First-principles data

Calculations on tetragonal Ce1 H4 Sr1 (space group P4/mmm) with DFT (PBEsol) yield an energy of formation of -0.51 eV per atom.
With DFT (PBEsol), we obtain for hexagonal B8 Cd1 Ta3 (space group P6/mmm) an energy of formation of -0.44 eV per atom.
Calculations on orthorhombic Ga2 O2 Ti1 (space group C222_1) with DFT (r2SCAN) yield an energy of formation of -1.82 eV per atom.
Calculations on orthorhombic Ni2 Te2 Ti1 (space group Pmma) with DFT (r2SCAN) yield an energy of formation of -0.49 eV per atom.
With r²SCAN+SOC, we obtain for orthorhombic Cu2 Pt6 Zn1 (space group Fmmm) (remark: doubtful: it includes the strain energy of another functional's geometry) an energy of formation of -0.21 eV per atom.
Calculations on hexagonal Mg1 N1 Sc2 (space group P6_3/mmc) with MS1 (remark: doubtful: it includes the strain energy of another functional's geometry) yield an energy of formation of -0.97 eV per atom.
Calculations on tetragonal Sc1 Si1 Y1 (space group I4/mmm) with DFT (r2SCAN) yield an energy of formation of -0.74 eV per atom.
With r²SCAN+D3(BJ)-ATM+SOC, we obtain for orthorhombic Be1 Cd2 Te5 Zn2 (space group Imm2) (remark: doubtful: it includes the strain energy of another functional's geometry) an energy of formation of -0.48 eV per atom.